At the PBEsol level, UFe2Si2 (space group I4/mmm) (+0.75% biaxial strain in the (001) plane) shows a unit cell dimension a of 3.933 Å, a c-axis lattice parameter of 9.107 Å, a crystallographic density D<sub>x</sub> of 9.570 g cm⁻³, a mean nearest-neighbor separation of 2.400 Å, a minimum first-shell coordination distance d<sub>min</sub> of U of 3.008 Å and a maximum first-shell U–neighbour separation r<sub>max</sub> of 3.365 Å. As measured, unstrained UFe2Si2 (ThCr2Si2 type, I4/mmm) has a = 3.951, c = 9.53 Å. According to r²SCAN, VSb2 (space group I4/mcm) has a Bader volume averaged over V sites of 12.4 Å^3 and a Bader volume averaged over Sb sites of 25.9 Å^3. According to r²SCAN, Ag<sub>2</sub>NaHCl<sub>4</sub> (space group #42) has a volume per atom of 21.5 A^3/atom. According to r2SCAN+rVV10, P63mc InN(11-20) on P63/mmc AgAlO2(10-10) has a work of interfacial separation of 0.77 J/m², a shortest interatomic distance across the interface of 2.08 Å and an interfacial dipole of 0.70 eV. According to HSE06, Lu on Hf's site next to a vacancy of O in monoclinic HfO2 (space group P21/c) (remark: at or just beyond a band edge in HSE06) has a (3-/2-) level relative to the valence band maximum of 5.79 eV and a (3-/2-) level's depth below the conduction band minimum of -0.10 eV. At the HISS level, Au<sub>3</sub>RhHf<sub>2</sub> (space group #99) (-1% uniaxial strain along [110]) shows a calculated E<sub>gap</sub> of 0.00 eV. According to HSE06, the O 1s core level of Bi12GeO20 (space group I23) has a binding energy E<sub>B</sub> (E<sub>VBM</sub> = 0) of 526.81 eV. According to r2SCAN+U shifted to the HSE06 gap, MoNdBa<sub>2</sub>O<sub>6</sub> (space group #2) (remark: 4f levels left out) has a calculated optical absorption onset relative to E<sub>g</sub> of 1.82 eV, a threshold energy for direct absorption of 10 per micrometer of 3.13 eV, a linear absorption coefficient (direct transitions, 589 nm) of 0.29 per μm and an ideal PCE at 0.5 μm absorber thickness (direct transitions only) of 7.5 %. According to r²SCAN, Zn<sub>3</sub>AuAg<sub>4</sub>Sr<sub>2</sub> (space group #115) has a maximum ρλ over the transport axes of 18.4 ×10⁻¹⁶ Ω m². According to PBEsol, ordered Ti<sub>0.5</sub>Hf<sub>0.5</sub>CuGe<sub>2</sub> (space group #99) (on the lattice of TiTaCu2Ge4) has an e-ph resistivity at 300 K (I ∥ ab) of 20.28 μΩ-cm, a phonon-limited resistivity along the c axis at 300 K of 33.15 μΩ-cm, a dimensionless electron–phonon coupling λ<sub>el</sub>-ph of 0.369 and a mean free path l<sub>e</sub> of conduction electrons at 300 K of 7.069 nm. At the r2SCAN+rVV10 level, AuSbTe (space group #156) shows a Bader volume averaged over Au sites of 23.3 Å^3, a Bader volume averaged over Sb sites of 24.1 Å^3 and a Bader volume averaged over Te sites of 28.4 Å^3. According to r2SCAN with HSE06 band edges, Sb-site Ge (Ge<sub>Sb</sub>) in PtSiSb (space group #61) (in the growth that favours it most) has a charge-state 0 formation energy (E<sub>F</sub> at the VB maximum) of 0.60 eV and a charge-state -1 formation energy (E<sub>F</sub> at the VB maximum) of 0.60 eV.